Pt5Ag (P4/mmm); r²SCAN; log moment slope with log volume 12.7; hydrostatic bulk modulus 224 GPa
scandium sulfide Sc$_4$S (R-3m, rhombohedral); r²SCAN; log moment slope with log volume -0.12; hydrostatic bulk modulus 65.3 GPa
Sc8O2N (P-3m1); r²SCAN; log moment slope with log volume 0.05; hydrostatic bulk modulus 74.7 GPa
Sc2Fe2Ge2C (C2/m); r²SCAN; log moment slope with log volume 1.17; hydrostatic bulk modulus 121 GPa
MnRh6Cu (P4/mmm); r²SCAN; log moment slope with log volume 0.87; hydrostatic bulk modulus 230 GPa
Mn-Rh-Pd-Zn compound MnRhPdZn (F-43m, cubic); r²SCAN; log moment slope with log volume 0.35; hydrostatic bulk modulus 168 GPa
VCu4Zn5 (P4/mmm); r²SCAN; log moment slope with log volume 1.85; hydrostatic bulk modulus 130 GPa
Ti-Ni-Au compound TiNiAu$_2$ (Pmmn, orthorhombic); r²SCAN; log moment slope with log volume 9.19; hydrostatic bulk modulus 175 GPa
Fe2RuIr6 (P-1); r²SCAN; log moment slope with log volume 0.98; hydrostatic bulk modulus 304 GPa
chromium iron phosphide CrFeP (Pnma, orthorhombic); r²SCAN; log moment slope with log volume 1.73; hydrostatic bulk modulus 182 GPa
yttrium manganese sulfide Y$_6$MnS$_8$ (Fm-3m, cubic); r²SCAN; log moment slope with log volume 0.05; hydrostatic bulk modulus 86.8 GPa
yttrium titanium silicide Y$_2$TiSi$_2$ (P4/mbm, tetragonal); r²SCAN; log moment slope with log volume 0.65; hydrostatic bulk modulus 91.7 GPa